First-principles data

We ran r²SCAN on PtNi₃Si₄ (P2₁/m, #11) and found that its rms displacement along one axis at 0 K (Ni) is 0.040 Å, its rms displacement along one axis at 0 K (Pt) is 0.029 Å and its rms displacement along one axis at 0 K (Si) is 0.047 Å.

We ran r²SCAN+rVV10 shifted to the HSE06 gap on NH₇F₄ (R3c, #161) and found that its onset of direct absorption at 1 per μm is 9.99 eV, its theoretical onset above band gap is 0.15 eV, its onset of direct absorption at 10 per μm is 10.56 eV, its direct absorption at 589 nm is 0.00 per μm and its efficiency of an ideal solar cell 0.5 μm thick by direct absorption is 0.0 %.

When As on Si's site next to B on Ge's site in zinc-blende SiGe (F-43m) (an ordered alloy) is calculated with HSE06, the net spin moment (charge 0) is 0 μB.

We ran r²SCAN on ZrLi₂TeO₆ (R3, #146) (600 K) and found that its frequency below which heat is carried (50%) is 83 cm-1 and its frequency below which heat is carried (90%) is 214 cm-1.

When AgPd₉La₂ (P4/mmm, #123) is calculated with r²SCAN, the interband ε2 (0.5 eV) is 29, the interband ε2 (0.75 eV) is 24, the interband ε2 (1 eV) is 19, the interband ε2 (1.25 eV) is 18, the interband ε2 (1.5 eV) is 20 and the interband ε2 (2 eV) is 17.

When AuK₅O₂S (P4/mmm, #123) is calculated with HSE06, the volume is 27.8 Å³/atom.

We ran r²SCAN on SrCsP (P4/nmm, #129) and found that its hole mass (harmonic mean over directions) is 1.062 m_e.

When ZrTe₃O₈ (Ia3̄, #206) is calculated with HSE06, the theoretical band gap is 5.08 eV.

When TaMn₅ (P6̄2m, #189) is calculated with SevenNet-0 (machine-learned potential), the volume is 12.2 Å³/atom.

We ran r²SCAN+rVV10 on GaRb₂BS₄ (Fddd, #70) and found that its electron density of states mass is 1.3 m_e, its effective density of conduction states at 300 K is 3.8e+19 per cm³, its distance to the next conduction band is 0.09 eV, its hole mass is 2.2 m_e, its hole density of states mass is 2.9 m_e and its effective density of valence states at 300 K is 1.2e+20 per cm³.

When Ni₂La₂Ge (Immm, #71) is calculated with r²SCAN, the absorption of a small sphere in water (400 to 700 nm) is 13 μm²/μm³ and the absorption of a small sphere in water (700 to 1350 nm) is 4.4 μm²/μm³.

When Pa-3 CoS2(100) on P213 ZrOS(100) is calculated with r²SCAN+rVV10, the shortest distance across is 2.14 Å and the interface dipole is -0.18 eV.

We ran r²SCAN on La3Rh2Cu2Si4 (Immm) and found that its resistivity times mean free path along worst axis is 18.4 ×10⁻¹⁶ Ω m².

When Mn₄Sc₄Si₇ (I4/mmm, #139) (spin polarization neglected) is calculated with r²SCAN, the bulk modulus is 160 GPa.

We ran r²SCAN on GaIrTiSc (P4mm, #99) and found that its absorption of a small sphere in water (400 to 700 nm) is 13 μm²/μm³ and its absorption of a small sphere in water (700 to 1350 nm) is 4.8 μm²/μm³.

When Sc₃Na₂RbTe₆ (Cm, #8) is calculated with HSE12 (remark: without LO-TO splitting), the top optical phonon is 259 cm-1.

When Sn₂RhMg₆ (P6̄2m, #189) is calculated with r²SCAN, the bulk modulus is 54 GPa.

Experimentally, Ta2O5 (phase not stated) at ambient pressure has an electronic permittivity of 4.84 (from refractive index squared) and a refractive index of 2.28 (at 400 nm). When B-tantalum pentoxide (C2/c, #15) (under 9 GPa pressure) is calculated with r²SCAN, the lowest optical phonon at the zone centre (negative if imaginary) is 88.50 cm⁻¹, the mean electronic relative permittivity is 5.248 and the long-wavelength refractive index (mean over directions) is 2.291.

We ran r²SCAN on Pt₃HfSc₂Ge₃ (Amm2, #38) and found that its reflectance (450 nm) is 42 %, its reflectance (550 nm) is 44 %, its reflectance (633 nm) is 46 % and its reflectance (650 nm) is 46 %.

When GaTlLi₂O₄ (I4̄2m, #121) is calculated with r²SCAN, the electrons per atom (filled shells, Ga 4p) is 0.8, the band centre from the valence band top (filled shells, Ga 4p) is -2.70 eV, the electrons per atom (filled shells, O 2p) is 5.0 and the band centre from the valence band top (filled shells, O 2p) is -1.56 eV.

We ran r²SCAN on Ni2PtGa (P4/mmm) and found that its states at the Fermi level per eV per atom of its element (Ni 3d) is 0.56, its states at the Fermi level per eV per atom of its element (Pt 5d) is 0.24, its states at the Fermi level per eV per atom of its element (Ga 4s) is 0.14 and its states at the Fermi level per eV per atom of its element (Ga 4p) is 0.16.

When indium titanate (Pnma, #62) is calculated with r²SCANh, the theoretical band gap is 3.61 eV.

We ran r²SCAN+rVV10 on the (010) surface of NiCu5 (Amm2) (5.0 Å film) (remark: doubtful: it includes the strain energy of another functional's geometry) and found that its surface energy is 2.24 J/m2.

When ScMn₃Bi₄O₁₂ (C2, #5) is calculated with r²SCAN+U, the elastic constant (C46) is 1.6 GPa.